Simulation summary

Crystal  Symmetry  Method  Result
Y2RhSi  Amm2, no. 38  PBEsol+DMFT  Sommerfeld parameter γ 6.256 mJ/(mol K²)
CuMnS2  R3m  DFT-r2SCAN  hull distance 30 meV/atom; E_coh per atom 3.94 eV per atom; electronic density of states at the Fermi level N(EF) 0.54 per eV per atom; unrenormalized Sommerfeld coefficient γ0 5.12 mJ/(mol K²); D_calc 4.01 g/cm^3
NbV5Mn6  Cmmm, no. 65  DFT-r2SCAN  hull distance 35 meV/atom; E_coh per atom 4.25 eV per atom; electronic density of states at the Fermi level N(EF) 0.61 per eV per atom; unrenormalized Sommerfeld coefficient γ0 17.2 mJ/(mol K²); D_calc 6.88 g/cm^3
perovskite calcium hafnate (CaHfO3)  -  DFT-r2SCAN  isochoric heat capacity CV at T = 50 K 15.5 J/(mol K); isochoric heat capacity CV at T = 100 K 44.0 J/(mol K); isochoric heat capacity CV at T = 200 K 81.5 J/(mol K); isochoric heat capacity CV at T = 298 K 99.5 J/(mol K); isochoric heat capacity CV at T = 600 K 117.0 J/(mol K); isochoric heat capacity CV at T = 1000 K 122.0 J/(mol K)
PuMnAl2  Cmcm, no. 63  r2SCAN, harmonic, at constant volume  molar heat capacity at constant volume at 298 K (harmonic, r²SCAN) 91.6 J/(mol K)
CuAuSe2  C2/m  r2SCAN+rVV10  hull distance 35 meV/atom; E_coh per atom 3.44 eV per atom; electronic density of states at the Fermi level N(EF) 0.21 per eV per atom; unrenormalized Sommerfeld coefficient γ0 1.96 mJ/(mol K²); D_calc 8.44 g/cm^3; formation enthalpy with spin-orbit coupling -0.094 eV per atom
Sr3Cu4Ga4  I-43m, no. 217  DFT-r2SCAN  hull distance 69 meV/atom; E_coh per atom 3.24 eV per atom; electronic density of states at the Fermi level N(EF) 0.56 per eV per atom; unrenormalized Sommerfeld coefficient γ0 14.5 mJ/(mol K²); D_calc 5.82 g/cm^3
Y3In3TiTe8  R-3m  r2SCAN+rVV10  S_vib(50 K) 130 J/(mol K); S_vib(100 K) 312 J/(mol K); S_vib(200 K) 544 J/(mol K); S_vib(298 K) 690 J/(mol K); S_vib(600 K) 948 J/(mol K); S_vib(1000 K) 1138 J/(mol K)